First-principles data

[r2SCAN + spin-orbit coupling] Bi3InTe6 [R3m, No. 160] (remark: The undoped crystal's own electrons and holes change the coefficient by 10 μV/K or more up to 10¹⁹ per cm³ at 300 K, up to 10²⁰ at 600 K and up to 10²⁰ at 900 K, and the second set's often at heavier doping and lower temperature too. Those values, of which some even have their sign reversed, hang on the gap, and on giving electrons and holes the same relaxation time. r2SCAN usually makes a gap too narrow. HSE06 gives these bands a gap of 0.03 eV): intrinsic electrical conductivity in the a direction divided by the relaxation time at room temperature = 0.99 ×10¹⁸ per Ω m s, intrinsic electrical conductivity in the a direction divided by the relaxation time at 600 K = 2.7 ×10¹⁸ per Ω m s, intrinsic electrical conductivity in the a direction divided by the relaxation time at 900 K = 5.0 ×10¹⁸ per Ω m s, undoped electrical conductivity over relaxation time along the c axis at room temperature = 0.22 ×10¹⁸ per Ω m s, undoped electrical conductivity over relaxation time along the c axis at 600 K = 0.52 ×10¹⁸ per Ω m s
[r2SCAN + spin-orbit coupling] Ga4AlSb5 [R3m, No. 160] (remark: The undoped crystal's own electrons and holes change the coefficient by 10 μV/K or more up to 10¹⁸ per cm³ at 600 K and up to 10¹⁹ at 900 K, and the second set's often at heavier doping and lower temperature too. Those values, of which some even have their sign reversed, hang on the gap, and on giving electrons and holes the same relaxation time. r2SCAN usually makes a gap too narrow. HSE06 gives these bands a gap of 0.76 eV): σ/τ (undoped, 300 K) = 0.00028 ×10¹⁸ per Ω m s, σ/τ (undoped, 600 K) = 0.042 ×10¹⁸ per Ω m s, σ/τ (undoped, 900 K) = 0.34 ×10¹⁸ per Ω m s
[r2SCAN + spin-orbit coupling] RbAuBr4 [P21/c, No. 14] (remark: The undoped crystal's own electrons and holes change the coefficient by 10 μV/K or more up to 10¹⁸ per cm³ at 900 K, and the second set's often at heavier doping and lower temperature too. Those values hang on the gap, and on giving electrons and holes the same relaxation time. r2SCAN usually makes a gap too narrow; The holes are so heavy that they may hop rather than move in bands, which the calculation assumes): σ/τ in the direction of maximum conductivity at zero doping and T = 900 K = 0.00097 ×10¹⁸ per Ω m s, σ/τ (no doping, second principal direction, T = 900 K) = 0.00043 ×10¹⁸ per Ω m s, σ/τ (no doping, third principal direction, T = 900 K) = 0.00026 ×10¹⁸ per Ω m s
[r2SCAN + spin-orbit coupling] double half-Heusler Ti2Ni2InSb (remark: The undoped crystal's own electrons and holes change the coefficient by 10 μV/K or more up to 10¹⁹ per cm³ at 600 K and up to 10²⁰ at 900 K, and the second set's often at heavier doping and lower temperature too. Those values, of which some even have their sign reversed, hang on the gap, and on giving electrons and holes the same relaxation time. HSE06 gives these bands a gap of 0.60 eV): σ/τ (undoped, 300 K) = 0.00023 ×10¹⁸ per Ω m s, σ/τ (undoped, 600 K) = 0.11 ×10¹⁸ per Ω m s, σ/τ (undoped, 900 K) = 1.0 ×10¹⁸ per Ω m s
[HSE06 + spin-orbit coupling] Sb2S3 [C2/m]: σ/τ in the direction of maximum conductivity at zero doping and T = 900 K = 0.00052 ×10¹⁸ per Ω m s, σ/τ (no doping, second principal direction, T = 900 K) = 0.00027 ×10¹⁸ per Ω m s, σ/τ (no doping, third principal direction, T = 900 K) = 0.00023 ×10¹⁸ per Ω m s
[HSE06 + spin-orbit coupling] Sr2Sn(Se4)(OH)6·6H2O [P-1, No. 2]: σ/τ (undoped, 900 K) = 0.0019 ×10¹⁸ per Ω m s
[r2SCAN + spin-orbit coupling] AgCuS [Pnma, No. 62] (remark: The undoped crystal's own electrons and holes change the coefficient by 10 μV/K or more up to 10¹⁸ per cm³ at 600 K and up to 10¹⁹ at 900 K, and the second set's often at heavier doping and lower temperature too. Those values, of which some even have their sign reversed, hang on the gap, and on giving electrons and holes the same relaxation time. r2SCAN usually makes a gap too narrow): undoped electrical conductivity over relaxation time along the c axis at room temperature = 5.4e-06 ×10¹⁸ per Ω m s, undoped electrical conductivity over relaxation time along the c axis at 600 K = 0.012 ×10¹⁸ per Ω m s, undoped electrical conductivity over relaxation time along the c axis at 900 K = 0.22 ×10¹⁸ per Ω m s
[HSE06 + spin-orbit coupling] Ga2GeS [I-42d, No. 122]: intrinsic electrical conductivity in the a direction divided by the relaxation time at 900 K = 0.00058 ×10¹⁸ per Ω m s, undoped electrical conductivity over relaxation time along the c axis at 900 K = 0.00062 ×10¹⁸ per Ω m s
[r2SCAN + spin-orbit coupling] Li7Sn2 [Cmmm] (remark: The undoped crystal's own electrons and holes change the coefficient by 10 μV/K or more up to 10²⁰ per cm³ at 300 K, up to 10²¹ at 600 K and up to 10²¹ at 900 K, and the second set's often at heavier doping and lower temperature too. Those values, of which some even have their sign reversed, hang on the overlap, and on giving electrons and holes the same relaxation time. r2SCAN can close a real gap. HSE06 gives these bands no gap): intrinsic electrical conductivity in the a direction divided by the relaxation time at room temperature = 99 ×10¹⁸ per Ω m s, intrinsic electrical conductivity in the a direction divided by the relaxation time at 600 K = 100 ×10¹⁸ per Ω m s, intrinsic electrical conductivity in the a direction divided by the relaxation time at 900 K = 100 ×10¹⁸ per Ω m s, b-axis electrical conductivity per relaxation time σ/τ of the undoped material at room temperature = 30 ×10¹⁸ per Ω m s, b-axis electrical conductivity per relaxation time σ/τ of the undoped material at 600 K = 33 ×10¹⁸ per Ω m s, b-axis electrical conductivity per relaxation time σ/τ of the undoped material at 900 K = 36 ×10¹⁸ per Ω m s
[r2SCAN + spin-orbit coupling] Ag2CdGeTe2Se2 [C2, No. 5] (remark: The undoped crystal's own electrons and holes change the coefficient by 10 μV/K or more up to 10¹⁹ per cm³ at 600 K and up to 10²⁰ at 900 K, and the second set's often at heavier doping and lower temperature too. Those values, of which some even have their sign reversed, hang on the gap, and on giving electrons and holes the same relaxation time. r2SCAN usually makes a gap too narrow. HSE06 gives these bands a gap of 0.67 eV): σ/τ (undoped, 300 K) = 0.0079 ×10¹⁸ per Ω m s, σ/τ (undoped, 600 K) = 0.25 ×10¹⁸ per Ω m s, σ/τ (undoped, 900 K) = 0.97 ×10¹⁸ per Ω m s
[HSE06 + spin-orbit coupling] Ca2Mg2As2O [I4/mmm]: intrinsic electrical conductivity in the a direction divided by the relaxation time at 900 K = 0.00036 ×10¹⁸ per Ω m s, undoped electrical conductivity over relaxation time along the c axis at 900 K = 5e-05 ×10¹⁸ per Ω m s
[HSE06 + spin-orbit coupling] BaTe2 [Pnma, No. 62]: σ/τ (undoped, 600 K) = 0.0076 ×10¹⁸ per Ω m s, σ/τ (undoped, 900 K) = 0.14 ×10¹⁸ per Ω m s